Task: estimate the HSE06 result for Sc₃Ti₃In₂ (Amm2) (remark: doubtful).
Answer: volume of the conventional unit cell (16 atoms) 336.1 Å³

Task: estimate the LDA result for Ti₃In (Pm3̄n).
Answer: unit cell volume (8 atoms) 133.7 Å³

Task: estimate the r2SCAN result for Ta₄W₃Ru (Pmmm).
Answer: cell volume 132.1 Å³ and number of formula units Z 1

Q: What does PBEsol give for Sr₂CaZn₂P₄ (C2/m)?
A: The cell volume V (18 atoms) is 381.8 Å³ and the volume per atom is 21.21 Å³.

Task: estimate the HSE06 result for In2Se (Pn-3m).
Answer: unit cell volume (Z = 2) 328.9 Å³

Task: estimate the rigid-ion Morse (force field) result for tin dioxide (Fddd).
Answer: volume of the conventional unit cell 1159 Å³, number of atoms in the cell 48 and volume per atom 24.14 Å³

Q: What does r2SCAN+rVV10 give for CsRb₂TaPo₄ (I4̄2m)?
A: The unit cell volume (Z = 2) is 728.6 Å³.

Task: estimate the r2SCAN+D3(BJ) result for Sn2SSe3 (P-1).
Answer: unit-cell volume 310.8 Å³ and number of formula units Z 2